crystal, space group, case, method, remark, result
tetragonal AuAgPb₄, No. 123, -, HSE06, -, average volume per atom 28 A^3/atom
rhombohedral Co₃Sn₃Ge₃IrTe₆, No. 148, "temperature: 300, bands: hse06, carriers: electrons, doping: 19", "AMSET without the carriers' screening of phonons (r2SCAN's bands fitted to HSE06's, with spin-orbit coupling)", -, μn at 300 K from AMSET 56 cm² V⁻¹ s⁻¹; AMSET electron mobility along the second-best axis at 300 K 53 cm² V⁻¹ s⁻¹; ratio of POP to total scattering rate for electrons in the pristine crystal at T = 300 K 93 %; inverse electron lifetime due to polar phonons in the impurity-free crystal at 300 K 23.6 per ps; AMSET-calculated mobility at 300 K for an electron concentration of 10¹⁹ cm⁻³ 39 cm² V⁻¹ s⁻¹; n-type electrical conductivity from AMSET at a carrier density of 10¹⁹ cm⁻³ and T = 300 K 63 S/cm
rhombohedral BiMgO₃, No. 146, -, r2SCAN, -, maximum thickness-shear-mode (TSM) coupling coefficient k² 0.8 %; maximum effective transverse piezoelectric stress constant of a clamped thin film 0.56 C/m²; maximum piezoelectric energy-harvesting figure of merit (FOM) 2.3 GPa
rhombohedral ScZn₂SbO₆, No. 146, -, r2SCAN, -, enthalpy of formation -2.2 eV atom⁻¹
triclinic Nb₅N₂, No. 2, -, r2SCAN, -, ρ_calc 8.24 g/cc; formation energy ΔEcp relative to the most competing phases 14 meV atom⁻¹; cohesive energy 6.85 eV atom⁻¹; D(EF) 0.48 per eV per atom
chalcopyrite NaPN2, I-42d, -, "PBEsol, with HSE06's band energies", -, "ρ_acoustic/ρ_total for holes, to the nearest 5% 20 %; hole transport lifetime τtr 6 fs; mobility of holes in the c direction for tetragonal, trigonal or hexagonal symmetry 5 cm² V⁻¹ s⁻¹; hole mobility μh along the most favorable axis, calculated with full matrix elements 5 cm² V⁻¹ s⁻¹; magnitude of the thermoelectric power α for hole doping of 10¹⁸ cm⁻³ within that model 720 μV/K; m*_DOS,h (HSE06 bands) 7.07 m₀"
GaN(0001)/ZrB₂ interface, -, -, r2SCAN, -, interface energy E_int 0.39 J m-2
monoclinic SrTe₂F₁₀, No. 15, electron carriers, r2SCAN+SOC, -, maximum power factor per unit relaxation time (PF/τ) at 300 K 7.5 ×10¹⁰ W/(m K² s); maximum power factor per unit relaxation time (PF/τ) at 600 K 11 ×10¹⁰ W/(m K² s); maximum power factor per unit relaxation time (PF/τ) at 900 K 12 ×10¹⁰ W/(m K² s)
trigonal YMgGaGe₂, No. 156, -, r2SCAN, -, mean Bader atomic volume of yttrium 16.6 Å³; mean Bader atomic volume of magnesium 6.4 Å³; mean Bader atomic volume of gallium 20.9 Å³; mean Bader atomic volume of germanium 32.4 Å³
monoclinic Ba₅IrBr₅, No. 12, -, r2SCAN+rVV10, -, average volume per atom 40 A^3/atom
orthorhombic ZrNiAs, No. 63, (001) plane strained biaxially by -1.6%, PBEsol+DMFT, -, computed band gap Eg 0.0 eV
cubic YNi₄Sn₁₂, No. 204, -, r2SCAN, -, CIELAB lightness L* 86; CIE 1976 a* coordinate 1; b* value 1; chroma C* 2
Co2Ni3, I4/mmm, -, r2SCAN+SOC, -, cobalt orbital moment m_orb for S ∥ c 0.080 Bohr magnetons; orbital contribution to the Co magnetic moment with spins oriented along the a axis 0.067 Bohr magnetons
monoclinic Zr₂Se, No. 12, -, r2SCAN, -, enthalpy of formation -1.0 eV atom⁻¹
Ti₂AlC(0001) grown on ZnO(10-10), -, -, r2SCAN+rVV10, this method failed a lab check: work of separation, work of separation (WoS) 3.59 J m-2
monoclinic K₂NbI₂Br₄, No. 12, -, r2SCAN+rVV10, -, energy above the convex hull 12 meV atom⁻¹; cohesive energy 3.28 eV atom⁻¹; ρ_calc 4.05 g/cc; ΔEf with SOC -1.337 eV atom⁻¹
KGeSe3, P-1, -, r2SCAN+rVV10, -, K-site Vzz 0.98 ×10²¹ V/m²; asymmetry parameter of the electric field gradient at K 0.25; K quadrupolar coupling magnitude 1.42 MHz; highest zero-field quadrupole resonance frequency of the K nuclei 0.719 MHz; Ge-site Vzz -7.71 ×10²¹ V/m²; asymmetry parameter of the electric field gradient at Ge 0.42
Fe2Ni5Pd5, Pmm2, Pmm2 order with 67% unlike pairs, PBEsol, -, computed band gap Eg 0.0 eV
monoclinic SrPb₂PuO₆, No. 12, -, r2SCAN+U, -, computed direct band gap 1.77 eV; computed band gap including spin-orbit coupling 1.63 eV
hexagonal nickel nitride, -, -, PBEsol, -, average volume per atom 10 A^3/atom
tetragonal Li₃AgI₄, No. 121, -, SevenNet-0 (machine-learned potential), -, lowest Γ-point phonon frequency excluding acoustic modes (imaginary reported as negative) 33.82 cm⁻¹
monoclinic KCuZrTeSe₂, No. 11, -, HSE06, -, computed direct band gap 0.39 eV; computed band gap including spin-orbit coupling 0.28 eV
orthorhombic LiBaGdO₃, No. 63, -, r2SCAN, -, incompressibility 95 GPa
cubic CaHfPb₂O₆, No. 216, -, OFR2, -, absorption edge at α = 10 μm⁻¹ 3.601 eV; spectral reflectance at 589 nm 19.10 %; refractive index at a wavelength of 589 nm 2.553; Im(ñ) at 589 nm 0.000; refractive index at a wavelength of 193 nm 2.057; Im(ñ) at 193 nm 1.425